{"compound": "Li4SrN2", "space_group": "R-3m", "method": "r²SCAN", "unit cell volume (hexagonal axes) [Å³]": 230.6, "number of atoms in the cell": 21}
{"compound": "SrAs2S4", "space_group": "P1", "method": "r²SCAN", "unit cell volume [Å³]": 184.9, "number of formula units Z": 1}
{"compound": "ZrPdCuSn", "space_group": "F-43m, no. 216", "method": "r²SCAN+SOC", "volume of the conventional unit cell [Å³]": 275.6, "number of atoms in the cell": 16}
{"compound": "NiSbTe4", "space_group": "P2/m", "method": "PBE+D3(BJ)", "unit cell volume [Å³]": 155.4, "number of formula units Z": 1}